DFT results

Q: What does HSE06+SOC give for the interface of InAs with AlSb₀.₇₅As₀.₂₅, coherently strained to (001)-oriented InAs?
A: The band offset CBM(second layer) − CBM(first layer) is 1.22 eV, the band offset VBM(first layer) − VBM(second layer) is -0.107 eV, the calculated band gap of the first layer is 0.300 eV and the calculated band gap of the second layer is 1.41 eV.

Q: What does r2SCAN give for A15 W3Si (Pm-3n)?
A: The CIE L* is 79, the CIE a* is -3, the b* is -2 and the CIELAB chroma is 4.

Q: What does PBEsol give for IrCo₄Ni₃ (C2/m, No. 12)?
A: The cell volume per atom is 11 Å³ per atom.

Task: estimate the r2SCAN result for Hf₂Ge (P6̄2m, No. 189).
Answer: real part ε1 of the complex permittivity for 633 nm light 3.9 and Im(ε) at 633 nm 28

Q: What does r2SCAN give for scandium dioxide (C2/m, No. 12) (at a temperature of 600 K)?
A: The median mean free path Λ of thermal energy carriers is 10 nm, the median group velocity of heat-carrying phonons is 4.4 km/s and the τ_median of heat-conducting phonons is 2.3 ps.

Task: estimate the r2SCAN result for MgTiZn2 (P4/mmm).
Answer: unscreened free-carrier plasma energy ħω_p 4.80 eV, minimum unscreened plasma energy over polarizations 4.26 eV, lowest plasmon energy 13.80 eV, total solar absorptance of an opaque surface 42 %, daylight transmittance of a 10 nm film 19 % and spectral width of the hyperbolic regime 0.00 eV

Task: estimate the r2SCAN result for Zr₆AlSn (P6̄m2, No. 187).
Answer: modulus of rigidity (G) 31.7 GPa, Young's modulus of elasticity 86.4 GPa, Poisson ratio 0.36, density 6.62 g cm⁻³, inverse volume compressibility 104 GPa and universal anisotropy factor AU 2.4

Task: estimate the r2SCAN result for MnRh₂WO₈ (Cmmm, No. 65) (-1.2% (100) biaxial strain).
Answer: largest W–ligand distance in the first coordination shell 1.925 Å and out-of-plane strain normal to (100) 0.532 %

Q: What does vdW-DF-cx give for Ba₂CoSn (R3m, No. 160)?
A: The net magnetization is 0.1 μB per atom.

Task: estimate the r2SCAN result for TaNb6Mo (Cmmm).
Answer: PDOS(EF) of tantalum 5d orbitals per eV per atom of Ta 1.15, PDOS(EF) of niobium 4d orbitals per eV per atom of Nb 1.03 and PDOS(EF) of molybdenum 4d orbitals per eV per atom of Mo 0.70

Task: estimate the r2SCAN with HSE06 band edges result for the oxygen vacancy (VO) in triclinic magnesium pyroborate (Wyckoff site 2i, x = 0.06, y = 0.86, z = 0.3).
Answer: number of unpaired spins in charge state +2 0.00, number of unpaired spins in charge state 0 0.00, number of unpaired spins in charge state -1 1 and number of unpaired spins in charge state -2 0.00

Q: What does GLLB-SC give for KGa₃ (I4̄m2, No. 119)?
A: The calculated difference between the direct and fundamental band gaps (GLLB-SC) is 0.11 eV.

Q: What does r2SCAN+rVV10 give for Sc3AsTe3 (P21/m) (remark: may be too low, without LO-TO splitting)?
A: The maximum phonon wavenumber is 274 1/cm.

Task: estimate the r2SCAN+U result for Ba₂LaUO₆ (R3̄, No. 148).
Answer: maximum sphere-projected spin moment 0.91 μB

Task: estimate the r2SCAN result for CaMo₂O₇ (P2₁, No. 4).
Answer: stiffness coefficient c11 63.2 GPa, stiffness coefficient c12 12.2 GPa, stiffness coefficient c13 12.1 GPa, stiffness coefficient c22 51.6 GPa, stiffness coefficient c23 -5.1 GPa and stiffness coefficient c33 61.1 GPa

Task: estimate the r2SCAN result for Y₅Ge₃ (P6₃/mcm, No. 193).
Answer: germanium electric field gradient (Vzz) 7.63 ×10²¹ V/m², Ge-site field-gradient asymmetry parameter 0.08, magnitude of e²qQ/h at the Ge site 36.2 MHz and highest zero-field quadrupole resonance frequency of the Ge nuclei 6.03 MHz